- Si5O(PO4)6 in R-3: DFT (r2SCAN) energy offset between the first and second valence bands 0.00 eV
- defect chalcopyrite ZnGa2Se4 in I-4: DFT (r2SCAN) energy offset between the first and second valence bands 0.00 eV
- Ca5ZnO6 in C2/m: DFT (r2SCAN) energy offset between the first and second valence bands 0.00 eV
- NaTlCeS3 in P2_1/m: r²SCAN+rVV10 energy offset between the first and second valence bands 0.06 eV